monoclinic C₄H₆N₆O₃ (space group C2/c, No. 15), (001) biaxial strain, ε = +2.4% | HSE06+D3 | maximum first-shell bond length around oxygen: 1.352 Å
C15H26O3S (space group P1) | rVV10 | maximum first-shell bond length around oxygen: 1.551 Å